Crystal, Space group, Case, Theory, Remark, Result, measured
Cu4AgAl, #12, -, DFT-r2SCAN, -, average DOS within approximately ±0.2 eV of the Fermi level 0.288 states/eV per atom; polycrystalline shear modulus in the Voigt-Reuss-Hill approximation 39.14 GPa; Hill-averaged Young's modulus 107.5 GPa; Poisson's ratio (Hill) 0.373; longitudinal wave velocity of the polycrystalline aggregate 4.817 km/s; transverse acoustic velocity vT in polycrystalline form 2.165 km/s, -
Sr5Sn2As6, #55, (100) surface, r2SCAN+rVV10, -, surface energy γ 0.62 J/m^2, -
C20H20F6O4PS12, P-1, at 6 GPa, HSE06+D3(BJ), -, average DOS within approximately ±0.4 eV of the Fermi level 0.046 states/eV per atom, -
Ba2MgSbAs, #36, evaluated at temperature T = 600 K, r2SCAN+rVV10, -, 50% quantile of the κL-weighted phonon frequency distribution for a 100 nm grain size 34 1/cm; 90% quantile of the κL-weighted phonon frequency distribution for a 100 nm grain size 82 1/cm, -
BaIr2BP, #107, -, DFT-r2SCAN, -, formation energy -0.81 eV/atom, -
Ca(OH)I, #12, -, r2SCAN+rVV10, -, effective mass of electrons at an angle of 7° to the crystallographic c axis 0.35 m₀; electron mass transverse to that direction 0.32 m₀, -
Cd2ZnO3, #44, "F_{O} center, Wyckoff position 4d (0, 0.15, 0.78), growth conditions most favorable for the defect", r2SCAN with HSE06 band edges, "further charges may be stable; Its formation energy is below zero at every Fermi level, so either the crystal takes up this defect in bulk, or a competing phase that would limit it isn't listed", formation energy (EF = Eg/2) -1.08 eV, -
Mn3Ga2O8, #12, start: r²SCAN, G0W0@r2SCAN, -, Eg (G0W0/r2SCAN) 2.68 eV; smallest direct QP gap between same-spin bands from single-shot GW on r2SCAN 2.73 eV; spin splitting of the conduction band edge (r2SCAN+G0W0) 0.00 eV; spin splitting ΔE_VBM (G₀W₀/r²SCAN) 0.00 eV, -
Ta2Fe3Ge, #194, -, DFT-r2SCAN, -, R(450 nm) 55 %; R(550 nm) 54 %; R(633 nm) 55 %; R(650 nm) 56 %, -
Ba3ZnGa, #63, -, r2SCAN+rVV10, -, "ħω_p (intraband, unscreened) 2.77 eV; lowest bare plasma energy over all polarisations 1.54 eV; lowest plasmon energy 7.12 eV; quasi-static Q_LSPR (−ε1/ε2) at 633 nm 0.50; total solar absorptance of an opaque surface 39 %; visible transmittance T_vis at a film thickness of 10 nm 32 %", -
LiBi2RuO6, P21/c, -, DFT-r2SCAN, -, O 2p orbital occupancy per atom 4.9; O 2p-band center vs. VBM (occupied states) -3.49 eV, -
Na6Si3OS8, #14, -, rVV10, -, average volume per atom 21.8 Å³ per atom, -
BiSiSe3, #148, holes, r2SCAN with spin–orbit coupling, "The undoped crystal's own electrons and holes change the coefficient by 10 μV/K or more up to 10¹⁸ per cm³ at 600 K and up to 10¹⁹ at 900 K, and the second set's often at heavier doping and lower temperature too. Those values hang on the gap, and on giving electrons and holes the same relaxation time. r2SCAN usually makes a gap too narrow. HSE06 gives these bands a gap of 0.72 eV", "S (300 K, doping 1e+18 cm⁻³) 403 μV K⁻¹; S (300 K, doping 1e+19 cm⁻³) 216 μV K⁻¹; S (300 K, doping 1e+20 cm⁻³) 83 μV K⁻¹; S (300 K, doping 1e+21 cm⁻³) 29 μV K⁻¹", -
Sn4H8N2S2, C2/c, -, r2SCAN+rVV10, -, harmonic mean of the directional hole effective masses 2.451 m₀, -
Lu2NbBiO8, C2, -, DFT-HSE06, -, calculated direct band gap 3.206 eV, -
Sc3OCl7, #156, -, DFT-HSE06, -, calculated minimum direct band gap 4.98 eV; bandgap calculated with spin–orbit coupling (SOC) 4.95 eV, -
CuHg2BS4, #82, -, DFT-r2SCAN, -, S 3p-band center vs. VBM (occupied states) -3.84 eV, -
Cu2CdGeS4, #121, free carriers (electrons), HSE06 with spin–orbit coupling, -, "S (900 K, doping 1e+18 cm⁻³) -429 μV K⁻¹; S (900 K, doping 1e+19 cm⁻³) -239 μV K⁻¹; S (900 K, doping 1e+20 cm⁻³) -102 μV K⁻¹", -
LaYMo2O8, #82, -, r2SCAN+U shifted to the HSE06 gap, -, "calculated blueshift of the absorption onset from the bandgap 0.15 eV; optical absorption edge at 10 μm⁻¹ (direct transitions only) 4.43 eV; absorption coefficient at 589 nm from direct transitions 1.4 per μm; ideal solar cell efficiency η (thickness L = 0.5 μm, direct absorption) 18.0 %", -
TiZn2Sn, #123, -, DFT-r2SCAN, -, density of states at the Fermi level 0.30 per eV per atom, -
InGaAlBSb4, #82, -, PET-OMAD-S (machine-learned potential), -, formation energy 0.09 eV/atom, -
La2Ir3Sn, #166, -, DFT-r2SCAN, -, K0 147 GPa, -
Cs3TiBr6, #15, -, r2SCAN+U+rVV10, -, Cs 5p orbital occupancy per atom 6.0; Cs 5p-band center vs. VBM (occupied states) -7.54 eV; Ti 3d orbital occupancy per atom 2.4; Ti 3d-band center vs. VBM (occupied states) -2.03 eV; Br 4p orbital occupancy per atom 5.6; Br 4p-band center vs. VBM (occupied states) -2.10 eV, -
UO2(OH)2, #64, -, r2SCAN+rVV10, -, convex hull distance ΔE_hull 0.0 meV atom⁻¹; E_coh 5.47 eV/atom; crystallographic density Dx 6.87 g/cm^3; formation enthalpy with spin-orbit coupling -2.333 eV/atom, "density 6.73 g/cm³ (α), formation enthalpy -365.2 kcal/mol, or -2.262 eV/atom (α, 298 K)"